DFT results

We ran PET-OMAD-S (machine-learned potential) on CoGaGe in F-43m and found that its wavenumber of the lowest-lying optical phonon at the Brillouin zone centre (negative if imaginary) is 187.2 cm-1, its mean coefficient of linear thermal expansion at room temperature is 13.97 10⁻⁶/K, its Grüneisen constant γ at room temperature is 2.060, its C_P(T = 300 K) is 72.42 J/(mol K) and its absolute entropy at 298.15 K is 99.15 J/(mol K). We ran DFT (r2SCAN) on Ag2HgSiS4 in I-42m and found that its constant-volume heat capacity (Cv, 50 K) is 72.0 J/(mol K), its constant-volume heat capacity (Cv, 100 K) is 116.0 J/(mol K), its constant-volume heat capacity (Cv, 200 K) is 161.6 J/(mol K), its constant-volume heat capacity (Cv, 298 K) is 179.2 J/(mol K), its constant-volume heat capacity (Cv, 600 K) is 193.6 J/(mol K) and its constant-volume heat capacity (Cv, 1000 K) is 197.6 J/(mol K). We ran DFT (r2SCAN) on Na2CuSnCl6 in R3 and found that its energy above the hull (EAH) is 69 meV atom⁻¹, its atomization energy per atom is 3.08 eV atom⁻¹, its electronic DOS g(E_F) is 0.21 per eV per atom, its bare Sommerfeld coefficient is 4.8 mJ/(mol K²), its volumetric mass density is 3.07 g/cm³ and its formation energy per atom including spin-orbit coupling is -1.365 eV atom⁻¹. When amorphous W68Ta21Si11 is calculated with DFT (r2SCAN) (remark: a learned potential made the glass), the electronic DOS g(E_F) is 0.62 per eV per atom and the bare linear-in-T coefficient of the electronic specific heat is 1.8 ×10⁻⁴ k_B/K per atom. When an isolated sheet of HfTaTi2Se8 in C2/m (1 ML) is calculated with PBEsol+DMFT, the electronic specific heat coefficient C_el/T is 16.32 mJ/(mol K²). We ran DFT (r2SCAN) on Heusler Cu2MnIn and found that its constant-volume heat capacity (Cv, 50 K) is 36.0 J/(mol K), its constant-volume heat capacity (Cv, 100 K) is 71.2 J/(mol K), its constant-volume heat capacity (Cv, 200 K) is 91.2 J/(mol K), its constant-volume heat capacity (Cv, 298 K) is 95.6 J/(mol K), its constant-volume heat capacity (Cv, 600 K) is 98.8 J/(mol K) and its constant-volume heat capacity (Cv, 1000 K) is 99.2 J/(mol K). Experiment gives ZrAl3 (tetragonal, I4/mmm) a density of 4.1 g/cm³. Experiment gives ZrAl3 (tetragonal, I4/mmm) a Sommerfeld coefficient of 2.7 mJ/(mol K²). When ZrAl3 in Pmmn is calculated with DFT (r2SCAN), the energy above the hull (EAH) is 43 meV atom⁻¹, the atomization energy per atom is 4.60 eV atom⁻¹, the electronic DOS g(E_F) is 0.30 per eV per atom, the bare Sommerfeld coefficient is 2.80 mJ/(mol K²) and the volumetric mass density is 4.12 g/cm³. When B2 FeAl (under uniaxial strain of -1% in the [110] direction) is calculated with PBEsol+DMFT, the electronic specific heat coefficient C_el/T is 11.322 mJ/(mol K²). When BaSr4 in R-3m is calculated with DFT (r2SCAN), the energy above the hull (EAH) is 0.0 meV atom⁻¹, the atomization energy per atom is 1.86 eV atom⁻¹, the electronic DOS g(E_F) is 1.04 per eV per atom, the bare Sommerfeld coefficient is 12.30 mJ/(mol K²) and the volumetric mass density is 2.74 g/cm³. When YNbRh2Bi2 in Pmn2_1 is calculated with DFT (r2SCAN), the S_vib at 50 K is 25.2 J/(mol K), the S_vib at 100 K is 80.4 J/(mol K), the S_vib at 200 K is 165.6 J/(mol K), the S_vib at 298 K is 221.4 J/(mol K), the S_vib at 600 K is 324.0 J/(mol K) and the S_vib at 1000 K is 399.6 J/(mol K). We ran r2SCAN+rVV10 on amorphous Zr66Al22Ti12 oxide (remark: a learned potential made the glass) and found that its phonon entropy at room temperature is 2.07 k_B per atom and its energy of zero-point motion is 73.6 meV atom⁻¹. When BaO (Fm-3m) is measured, the standard entropy is 70.42 J/(mol K) (298 K). We ran PBEsol, harmonic on rock-salt BaO in Fm-3m and found that its top-to-bottom frequency ratio of the lowest-lying gap in the PBEsol phonon spectrum (1 when there is no gap) is 1, its ZPE (PBEsol) is 28.5 meV atom⁻¹ and its vibrational entropy at 298 K (PBEsol) is 74.2 J/(mol K). When TiNbSe in P4/nmm is calculated with PBEsol+DMFT, the electronic specific heat coefficient C_el/T is 4.860 mJ/(mol K²). When Ti2Ni3Rh3 in Pmmm is calculated with DFT (r2SCAN), the energy above the hull (EAH) is 5 meV atom⁻¹, the atomization energy per atom is 5.54 eV atom⁻¹, the electronic DOS g(E_F) is 0.46 per eV per atom, the bare Sommerfeld coefficient is 8.72 mJ/(mol K²) and the volumetric mass density is 9.41 g/cm³. When Zr4Fe3Rh in Pmmm is calculated with DFT (r2SCAN), the energy above the hull (EAH) is 89 meV atom⁻¹, the atomization energy per atom is 5.52 eV atom⁻¹, the electronic DOS g(E_F) is 0.77 per eV per atom, the bare Sommerfeld coefficient is 14.56 mJ/(mol K²) and the volumetric mass density is 7.83 g/cm³. We ran DFT (r2SCAN) on CaZn2In in Fm-3m and found that its energy above the hull (EAH) is 140 meV atom⁻¹, its atomization energy per atom is 2.11 eV atom⁻¹, its electronic DOS g(E_F) is 0.27 per eV per atom, its bare Sommerfeld coefficient is 2.52 mJ/(mol K²) and its volumetric mass density is 5.86 g/cm³. When CeYC2Cl2 in Cm is calculated with r2SCAN+rVV10, the energy above the hull (EAH) is 26 meV atom⁻¹, the atomization energy per atom is 5.96 eV atom⁻¹, the electronic DOS g(E_F) is 0.37 per eV per atom, the bare Sommerfeld coefficient is 5.22 mJ/(mol K²) and the volumetric mass density is 4.32 g/cm³. We ran PBEsol+DMFT on Rh5Ni in P4/mmm and found that its electronic specific heat coefficient C_el/T is 27.552 mJ/(mol K²). We ran DFT (r2SCAN) on Y2FeRhAl4 in Amm2 and found that its energy above the hull (EAH) is 72 meV atom⁻¹, its atomization energy per atom is 4.69 eV atom⁻¹, its electronic DOS g(E_F) is 0.65 per eV per atom, its bare Sommerfeld coefficient is 12.24 mJ/(mol K²) and its volumetric mass density is 4.95 g/cm³. When La5RhAg2 in Pnma is calculated with DFT (r2SCAN), the energy above the hull (EAH) is 0.0 meV atom⁻¹, the atomization energy per atom is 4.23 eV atom⁻¹, the electronic DOS g(E_F) is 1.06 per eV per atom, the bare Sommerfeld coefficient is 19.92 mJ/(mol K²) and the volumetric mass density is 7.04 g/cm³. We ran DFT (r2SCAN) on Pb2ZrTiO6 in P4mm and found that its S_vib at 50 K is 37 J/(mol K), its S_vib at 100 K is 92 J/(mol K), its S_vib at 200 K is 189 J/(mol K), its S_vib at 298 K is 265 J/(mol K), its S_vib at 600 K is 420 J/(mol K) and its S_vib at 1000 K is 543 J/(mol K). We ran DFT (r2SCAN) on Co3Si2 in P-3m1 and found that its energy above the hull (EAH) is 103 meV atom⁻¹, its atomization energy per atom is 4.98 eV atom⁻¹, its electronic DOS g(E_F) is 0.34 per eV per atom, its bare Sommerfeld coefficient is 4.00 mJ/(mol K²) and its volumetric mass density is 6.88 g/cm³. When La6NiRh2 in P21/c is calculated with DFT (r2SCAN), the energy above the hull (EAH) is 44 meV atom⁻¹, the atomization energy per atom is 4.79 eV atom⁻¹, the electronic DOS g(E_F) is 1.05 per eV per atom, the bare Sommerfeld coefficient is 22.32 mJ/(mol K²) and the volumetric mass density is 6.75 g/cm³. When PtMoO4 in P-1 is calculated with PBEsol+DMFT, the electronic specific heat coefficient C_el/T is 4.896 mJ/(mol K²). When NiPd2Zn5 in I4/mmm is calculated with DFT (r2SCAN), the energy above the hull (EAH) is 62 meV atom⁻¹, the atomization energy per atom is 2.87 eV atom⁻¹, the electronic DOS g(E_F) is 0.36 per eV per atom, the bare Sommerfeld coefficient is 6.88 mJ/(mol K²) and the volumetric mass density is 9.33 g/cm³. We ran PBEsol+DMFT on RhCo2Ni8 in C2/m ((010) in-plane biaxial strain of -1.6%) and found that its electronic specific heat coefficient C_el/T is 183.6 mJ/(mol K²). When Ba3In7Ga4 in C2/m is calculated with DFT (r2SCAN), the energy above the hull (EAH) is 77 meV atom⁻¹, the atomization energy per atom is 2.90 eV atom⁻¹, the electronic DOS g(E_F) is 0.39 per eV per atom, the bare Sommerfeld coefficient is 12.9 mJ/(mol K²) and the volumetric mass density is 6.46 g/cm³. We ran DFT (r2SCAN) on YSc4Ir5 in P4/mmm and found that its energy above the hull (EAH) is 17 meV atom⁻¹, its atomization energy per atom is 6.64 eV atom⁻¹, its electronic DOS g(E_F) is 0.31 per eV per atom, its bare Sommerfeld coefficient is 7.2 mJ/(mol K²), its volumetric mass density is 11.86 g/cm³ and its formation energy per atom including spin-orbit coupling is -1.033 eV atom⁻¹. When GeSn in Pmma is calculated with DFT (r2SCAN), the wavenumber of the lowest-lying optical phonon at the Brillouin zone centre (negative if imaginary) is 55.53 cm-1, the mean coefficient of linear thermal expansion at room temperature is 6.857 10⁻⁶/K, the Grüneisen constant γ at room temperature is 0.807, the C_P(T = 300 K) is 47.76 J/(mol K) and the absolute entropy at 298.15 K is 75.04 J/(mol K). When HfZr2Au in P4mm is calculated with DFT (r2SCAN), the energy above the hull (EAH) is 52 meV atom⁻¹, the atomization energy per atom is 5.60 eV atom⁻¹, the electronic DOS g(E_F) is 0.63 per eV per atom, the bare Sommerfeld coefficient is 5.92 mJ/(mol K²), the volumetric mass density is 10.88 g/cm³ and the formation energy per atom including spin-orbit coupling is -0.329 eV atom⁻¹. When CaCu4P2 in P4_2/mnm is calculated with DFT (r2SCAN), the constant-volume heat capacity (Cv, 50 K) is 42.0 J/(mol K), the constant-volume heat capacity (Cv, 100 K) is 101.5 J/(mol K), the constant-volume heat capacity (Cv, 200 K) is 148.4 J/(mol K), the constant-volume heat capacity (Cv, 298 K) is 161.7 J/(mol K), the constant-volume heat capacity (Cv, 600 K) is 171.5 J/(mol K) and the constant-volume heat capacity (Cv, 1000 K) is 173.6 J/(mol K). When G-phase Sc6Ni16Ge7 is calculated with DFT (r2SCAN), the energy above the hull (EAH) is 0.0 meV atom⁻¹, the atomization energy per atom is 4.94 eV atom⁻¹, the electronic DOS g(E_F) is 0.66 per eV per atom, the bare Sommerfeld coefficient is 45.2 mJ/(mol K²) and the volumetric mass density is 7.40 g/cm³.